Calculations on scheelite-type scandium vanadate (I4_1/a) (absolute temperature 300 K) with r²SCAN yield a cubic forces at classical thermal displacements percent of harmonic of 14, a four phonon percent of heat carrying phonons scattering of 4 and a tunnelling percent of conductivity of 13.
Calculations on ScAgTe2O8 (Cmmm) with r²SCAN yield an elastic constant (C44) of 18.4 GPa, an elastic constant (C55) of 95.2 GPa and an elastic constant (C66) of 21.6 GPa.
Calculations on YAg5 (P4/mmm) with MACE-MPA-0 (machine-learned potential) yield a volume of 20.1 Å³/atom.
With r²SCAN+U+rVV10, we obtain for CrTlBrCl2 (P4/mmm) a states at the Fermi level of 0.16 per eV per atom.
With HSE, we obtain for In2CdCu2Se5 (C222_1) a volume of 25.7 Å³/atom.
With r²SCAN, we obtain for LiNa2RbF4 (Cmcm) a volume of 13.8 Å³/atom.
Calculations on tetragonal tungsten disilicide (110) deposited on rhombohedral barium titanate (11-20) with r²SCAN+rVV10 yield a shortest distance across of 2.03 Å and an interface dipole of 0.69 eV.
With r²SCAN, we obtain for Pu3Pd4 (R-3) a colour CIELAB (L*) of 77, a colour CIELAB (a*) of 1 and a colour CIELAB (b*) of 5.
With r²SCAN+rVV10, we obtain for Ba2OTe (Cmcm) an electron effective mass of 0.54 m_e.
Calculations on NpYBa2S6 (P2_1/c) with r²SCAN+rVV10 yield a magnetic moment of 0.00 μB/atom.
With r²SCAN, we obtain for InAuBa2 (P2_1/m) a reflectance (450 nm) of 36 %, a reflectance (550 nm) of 48 %, a reflectance (633 nm) of 51 % and a reflectance (650 nm) of 52 %.
With r²SCAN, we obtain for Ho(SO4)(OH) (P21/c) a formation energy of -2.31 eV/atom.